Q: What does SevenNet-0 (machine-learned potential) give for ilmenite-type ZnSnO3 (space group No. 148)?
A: The unit-cell volume (hexagonal axes, 30 atoms) is 357.5 Å³.

Q: What does PBEsol give for Ba2CoCuO6 (space group No. 164)?
A: The unit cell volume is 131.9 Å³ and the number of atoms in the cell is 10.

Task: estimate the LDA result for Mg2SnGeO6 (space group No. 146).
Answer: unit cell volume (hexagonal axes) 305.9 Å³, number of formula units Z 3 and volume per atom 10.20 Å³

Task: estimate the BLYP result for orthorhombic LaRhO3.
Answer: cell volume V 267.0 Å³ and number of atoms in the cell 20

Task: estimate the r²SCAN result for SrLa2Zn6 (space group P6/mmm).
Answer: cell volume V 209.8 Å³ and number of formula units Z 1

Task: estimate the r²SCAN result for GaAlO3 (space group No. 140).
Answer: unit cell volume (Z = 4) 187.2 Å³

Task: estimate the r²SCAN result for GaAl5P5N (space group No. 156).
Answer: cell volume 224.9 Å³ and number of atoms in the cell 12

Task: estimate the r²SCAN result for Ba4SnO6 (space group R-3c).
Answer: unit cell volume (hexagonal axes, 66 atoms) 1196 Å³

Q: What does r²SCAN give for TaN2 (space group No. 12)?
A: The cell volume (156 atoms) is 2134 Å³.

Q: What does SG4 give for scheelite-type YVO4?
A: The volume of the conventional unit cell (Z = 4) is 279.4 Å³.

Task: estimate the PBEsol result for MgCdZnTe3 (space group No. 160).
Answer: conventional cell volume (hexagonal axes, Z = 3) 571.9 Å³

Task: estimate the HSE06 result for Li3PO4 (space group No. 121).
Answer: unit-cell volume (Z = 2) 153.7 Å³

Task: estimate the optB88-vdW result for zabuyelite (Li2CO3).
Answer: cell volume 233.5 Å³ and number of formula units Z 4

Task: estimate the revPBE+D3 result for calcite-type FeBO3 (space group R-3c) (remark: D3 may have made this false).
Answer: unit cell volume (hexagonal axes, Z = 6) 276.0 Å³

Q: What does r2SCAN+rVV10 give for LaMg3InAs4 (space group No. 160)?
A: The volume of the unit cell (hexagonal axes, Z = 6) is 1399 Å³.

Q: What does r²SCAN give for Ir2ZnB (space group No. 194)?
A: The unit cell volume is 98.08 Å³ and the number of formula units Z is 2.

Q: What does r2SCAN+SOC give for BaCuZnIn (space group No. 160)?
A: The unit cell volume (hexagonal axes) is 314.6 Å³, the number of formula units Z is 3 and the volume per atom is 26.22 Å³.

Q: What does r²SCAN give for KLaMgMoO6 (space group No. 11)?
A: The volume of the conventional unit cell (20 atoms) is 248.2 Å³ and the volume per atom is 12.41 Å³.

Task: estimate the PBE result for MnCuAl2 (space group P4/mmm).
Answer: unit cell volume 52.86 Å³ and number of atoms in the cell 4

Q: What does HSEsol give for Rb2CuInBr6 (space group Fm-3m)?
A: The unit cell volume (Z = 4) is 1190 Å³.

Task: estimate the rev-vdW-DF2 result for KLaTe2 (space group No. 166).
Answer: conventional cell volume (hexagonal axes, 12 atoms) 459.3 Å³

Q: What does LDA give for HfVW2 (space group Cmmm)?
A: The unit cell volume (Z = 2) is 124.9 Å³ and the volume per atom is 15.62 Å³.

Q: What does r2SCAN+U give for alpha1-Cr2P2O7?
A: The cell volume V is 1573 Å³ and the number of formula units Z is 12.

Task: estimate the HSE06 result for Ga2SbTe4 (space group I4/m).
Answer: conventional cell volume 454.1 Å³ and number of formula units Z 2

Q: What does LDA give for Ba2ZrGeO6 (space group No. 123)?
A: The cell volume V is 128.5 Å³ and the number of formula units Z is 1.

Task: estimate the PET-OMat-S (machine-learned potential) result for BaNiZn (space group No. 187).
Answer: volume of the unit cell 75.26 Å³ and number of formula units Z 1

Task: estimate the PBE result for KLaTi2O6 (space group I-42m).
Answer: conventional cell volume (Z = 2) 243.2 Å³

Task: estimate the r²SCAN result for In4GaP5 (space group No. 119).
Answer: volume of the conventional unit cell 492.0 Å³ and number of formula units Z 2

Q: What does revTPSS give for fcc Zr?
A: The unit-cell volume (4 atoms) is 90.54 Å³.

Task: estimate the r²SCAN result for NiSiP (space group No. 216).
Answer: cell volume 163.5 Å³, number of atoms in the cell 12 and volume per atom 13.63 Å³

Q: What does WC give for W2TaN3 (space group No. 187)?
A: The cell volume V is 62.10 Å³ and the number of formula units Z is 1.

Q: What does rev-vdW-DF2 give for CdHgS2 (space group P3m1)?
A: The unit cell volume is 105.5 Å³ and the number of atoms in the cell is 4.